Task: estimate the a learned potential, harmonic, on a structure that the potential relaxed and DFT didn't result for CaLaPdH5 (I4mm) (element: H).
Answer: lowest optical phonon at Γ (negative if imaginary) by a learned potential 94 cm⁻¹, highest phonon at Γ without the LO shift by a learned potential 1243 cm⁻¹, lowest phonon among the waves that double the cell (negative if imaginary) by a learned potential 54 cm⁻¹, most imaginary phonon (negative, or 0 if there is none) by a learned potential 0 cm⁻¹, top of the phonon spectrum by a learned potential 1270 cm⁻¹ and mean phonon frequency by a learned potential 591 cm⁻¹

Task: estimate the PET-OMAD, harmonic (on a structure that the potential relaxed and DFT didn't) result for Ba2ZnGe2Si (Imm2) (element: Si).
Answer: lowest optical phonon at Γ (negative if imaginary) by a learned potential -33 cm⁻¹, highest phonon at Γ without the LO shift by a learned potential 332 cm⁻¹, lowest phonon among the waves that double the cell (negative if imaginary) by a learned potential -40 cm⁻¹, most imaginary phonon (negative, or 0 if there is none) by a learned potential -40 cm⁻¹ and top of the phonon spectrum by a learned potential 332 cm⁻¹